Simulation summary

* Ti3CrAl2 intermetallic in Cmmm: r2SCAN E above hull 45 meV/atom, crystal binding energy relative to isolated atoms 4.41 eV per atom, D(E_F) 0.28 per eV per atom, bare electronic specific heat coefficient γ 4.02 mJ/(mol K²), calculated density 4.54 g cm⁻³
* TmNi4Cd in F-43m: r2SCAN E above hull 0.0 meV/atom, D(E_F) 0.66 per eV per atom, bare electronic specific heat coefficient γ 9.30 mJ/(mol K²), calculated density 10.37 g cm⁻³
* Ti6Mn5In intermetallic in Immm: r2SCAN E above hull 51 meV/atom, crystal binding energy relative to isolated atoms 4.01 eV per atom, D(E_F) 0.94 per eV per atom, bare electronic specific heat coefficient γ 26.5 mJ/(mol K²), calculated density 6.01 g cm⁻³
* CaNiOS in Cmc2_1: PBEsol+DMFT electronic heat capacity coefficient 19.068 mJ/(mol K²)
* CaAuSi in P-6m2: r2SCAN E above hull 30 meV/atom, crystal binding energy relative to isolated atoms 4.11 eV per atom, D(E_F) 0.39 per eV per atom, bare electronic specific heat coefficient γ 2.73 mJ/(mol K²), calculated density 6.72 g cm⁻³, SOC-corrected formation energy -0.745 eV per atom
* HfNiRhIr intermetallic in Pmmm: r2SCAN E above hull 15 meV/atom, crystal binding energy relative to isolated atoms 6.60 eV per atom, D(E_F) 0.76 per eV per atom, bare electronic specific heat coefficient γ 7.20 mJ/(mol K²), calculated density 15.32 g cm⁻³, SOC-corrected formation energy -0.706 eV per atom
* LaCo2In9 in P6/mmm: r2SCAN E above hull 84 meV/atom, crystal binding energy relative to isolated atoms 3.04 eV per atom, D(E_F) 0.39 per eV per atom, bare electronic specific heat coefficient γ 11.0 mJ/(mol K²), calculated density 7.86 g cm⁻³
* Nb2InC MAX phase in P63/mmc: r2SCAN phonon entropy S_ph(50 K) 7.6 J/(mol K), phonon entropy S_ph(100 K) 30.4 J/(mol K), phonon entropy S_ph(200 K) 72.4 J/(mol K), phonon entropy S_ph(298 K) 103.6 J/(mol K), phonon entropy S_ph(600 K) 166.8 J/(mol K), phonon entropy S_ph(1000 K) 216.0 J/(mol K)
* HfZr2NbN4 (hafnium zirconium niobium nitride) in P3m1: PBEsol+DMFT electronic heat capacity coefficient 7.616 mJ/(mol K²)
* Sc4NSe2S in P2/m: r2SCAN E above hull 101 meV/atom, crystal binding energy relative to isolated atoms 5.53 eV per atom, D(E_F) 0.39 per eV per atom, bare electronic specific heat coefficient γ 7.36 mJ/(mol K²), calculated density 4.60 g cm⁻³
* La3Zn2Ge3 in Cmcm: r2SCAN E above hull 74 meV/atom, crystal binding energy relative to isolated atoms 4.06 eV per atom, D(E_F) 0.22 per eV per atom, bare electronic specific heat coefficient γ 4.24 mJ/(mol K²), calculated density 6.70 g cm⁻³
* Gd3TiO (gadolinium titanium oxide) in P-4m2, cell parameters taken from Gd3ZrO: PBEsol+DMFT electronic heat capacity coefficient 13.230 mJ/(mol K²)